1. LiO8W2Yb in P2/c, #13: HSEsol heat of formation -2.6 eV per atom
2. KAlS2 in I-4m2: RPA@r2SCAN heat of formation -1.6 eV per atom
3. Ca2GePd4Si2Sn in P4mm, #99, superlattice with a 2 + 2 repeat: optB88-vdW (remark: doubtful: it includes the strain energy of another functional's geometry) heat of formation -0.6 eV per atom
4. Ge2MnSc in Pbam, #55: r2SCAN heat of formation -0.6 eV per atom
5. Ni2HfGa in Fm-3m: PBEsol heat of formation -0.6 eV per atom
6. AsBiLa6O12 in R-3, #148: PBEsol heat of formation -2.9 eV per atom
7. SnMoN2 in P-6m2: r2SCAN+rVV10 heat of formation -0.3 eV per atom
8. NaGdP4O12 in P21/c: r2SCAN heat of formation -2.6 eV per atom